r²SCAN+rVV10 gives NbTeSe in #160 a convex hull distance ΔE$_{hull}$ of 16 meV atom⁻¹, a cohesive energy per atom of 4.76 eV per atom, a DOS at the Fermi level of 0.40 per eV per atom, a band-structure Sommerfeld coefficient γ$_{band}$ of 2.82 mJ/(mol K²), a volumetric mass density of 6.67 g cm⁻³ and a ΔH$_{f}$ (incl. SOC) of -0.769 eV per atom.
r²SCAN gives ScMgCuGa in #216 a convex hull distance ΔE$_{hull}$ of 53 meV atom⁻¹, a cohesive energy per atom of 3.49 eV per atom, a DOS at the Fermi level of 0.32 per eV per atom, a band-structure Sommerfeld coefficient γ$_{band}$ of 3.04 mJ/(mol K²) and a volumetric mass density of 4.97 g cm⁻³.
r²SCAN predicts that Y$_{5}$Ni$_{2}$Al$_{3}$ in #63 has a convex hull distance ΔE$_{hull}$ of 21 meV atom⁻¹, a cohesive energy per atom of 4.51 eV per atom, a DOS at the Fermi level of 0.74 per eV per atom, a band-structure Sommerfeld coefficient γ$_{band}$ of 17.5 mJ/(mol K²) and a volumetric mass density of 4.68 g cm⁻³.
r²SCAN gives CaZnIn in #194 a convex hull distance ΔE$_{hull}$ of 22 meV atom⁻¹, a cohesive energy per atom of 2.43 eV per atom, a DOS at the Fermi level of 0.34 per eV per atom, a band-structure Sommerfeld coefficient γ$_{band}$ of 2.40 mJ/(mol K²) and a volumetric mass density of 5.12 g cm⁻³.
r²SCAN gives LaNiPdGe$_{2}$ in #129 a convex hull distance ΔE$_{hull}$ of 0.0 meV atom⁻¹, a cohesive energy per atom of 4.90 eV per atom, a DOS at the Fermi level of 0.56 per eV per atom, a band-structure Sommerfeld coefficient γ$_{band}$ of 6.65 mJ/(mol K²) and a volumetric mass density of 8.25 g cm⁻³.
r²SCAN predicts that Pd$_{4}$PtAu$_{3}$ in #139 has a convex hull distance ΔE$_{hull}$ of 34 meV atom⁻¹, a cohesive energy per atom of 4.10 eV per atom, a DOS at the Fermi level of 0.69 per eV per atom, a band-structure Sommerfeld coefficient γ$_{band}$ of 13.04 mJ/(mol K²), a volumetric mass density of 15.82 g cm⁻³ and a ΔH$_{f}$ (incl. SOC) of -0.070 eV per atom.
r²SCAN gives Sc$_{2}$MgHf in #166 a convex hull distance ΔE$_{hull}$ of 49 meV atom⁻¹, a cohesive energy per atom of 4.01 eV per atom, a DOS at the Fermi level of 0.72 per eV per atom, a band-structure Sommerfeld coefficient γ$_{band}$ of 6.76 mJ/(mol K²), a volumetric mass density of 5.13 g cm⁻³ and a ΔH$_{f}$ (incl. SOC) of 0.024 eV per atom.
r²SCAN gives Ca$_{2}$Ir$_{2}$Sb in #15 a convex hull distance ΔE$_{hull}$ of 77 meV atom⁻¹, a cohesive energy per atom of 4.90 eV per atom, a DOS at the Fermi level of 0.41 per eV per atom, a band-structure Sommerfeld coefficient γ$_{band}$ of 4.80 mJ/(mol K²), a volumetric mass density of 8.83 g cm⁻³ and a ΔH$_{f}$ (incl. SOC) of -0.688 eV per atom.
r²SCAN gives Ca2AlTiO6 (calcium aluminum titanium oxide) in P21/c, No. 14 a convex hull distance ΔE$_{hull}$ of 78 meV atom⁻¹, a cohesive energy per atom of 6.09 eV per atom, a DOS at the Fermi level of 0.40 per eV per atom, a band-structure Sommerfeld coefficient γ$_{band}$ of 9.3 mJ/(mol K²) and a volumetric mass density of 3.88 g cm⁻³.
r²SCAN predicts that Ca$_{2}$AgZn$_{3}$Al$_{4}$ in #115 has a convex hull distance ΔE$_{hull}$ of 49 meV atom⁻¹, a cohesive energy per atom of 2.86 eV per atom, a DOS at the Fermi level of 0.36 per eV per atom, a band-structure Sommerfeld coefficient γ$_{band}$ of 8.5 mJ/(mol K²) and a volumetric mass density of 4.18 g cm⁻³.
r²SCAN gives V6O11 in P-1 a convex hull distance ΔE$_{hull}$ of 0.0 meV atom⁻¹, a cohesive energy per atom of 6.15 eV per atom, a DOS at the Fermi level of 0.27 per eV per atom, a band-structure Sommerfeld coefficient γ$_{band}$ of 10.7 mJ/(mol K²) and a volumetric mass density of 4.72 g cm⁻³.
r²SCAN predicts that LaHf$_{2}$Co$_{9}$ in #166 has a convex hull distance ΔE$_{hull}$ of 80 meV atom⁻¹, a cohesive energy per atom of 5.04 eV per atom, a DOS at the Fermi level of 0.94 per eV per atom, a band-structure Sommerfeld coefficient γ$_{band}$ of 26.8 mJ/(mol K²), a volumetric mass density of 10.16 g cm⁻³ and a ΔH$_{f}$ (incl. SOC) of -0.106 eV per atom.